Q: What does r2SCAN give for MgNi6Si4 [P-6m2]?
A: The mean imaginary part of the interband dielectric function from 800 to 2500 nm is 39.